With r2SCAN, we obtain for RuIn2 (P4/mmm) a cell volume of 63.15 Å³ and a number of atoms in the cell of 3. Calculations on TbCu2Ga2 (P4/nmm) with r2SCAN yield a unit-cell volume (10 atoms) of 168.0 Å³.